When PH3 on Zn in MgO(001) at +1% strain is calculated with CCSD(T) embedded in MP2 and periodic PBE-D3, the BE is 0.238 eV.

We ran HSE06 hybrid DFT on threefold F in HfO2, 4.6 nm on 1.6 nm of SiO2 with a dipole of +0.2 V and found that its BE is 0.000 eV.